Calculations on Mg₂Cd₂S₃Se (Pmmm, No. 47) with HSE03 yield a unit cell volume of 158.8 Å³ and a number of formula units Z of 1.

With PBEsol, we obtain for Cd2Zn2Se3Te (Cm) a unit cell volume of 423.7 Å³ and a number of formula units Z of 2.

With r²SCAN, we obtain for the lead zirconium oxide PbZrO₃ (Amm2, No. 38) a unit cell volume (Z = 2) of 146.8 Å³ and a volume per atom of 14.68 Å³.

Calculations on the hafnium zirconium selenide HfZrSe₄ (C2/m, No. 12) with PET-MAD-S 1.6+D3(BJ) (machine-learned potential) yield a unit cell volume of 302.6 Å³ and a number of formula units Z of 2.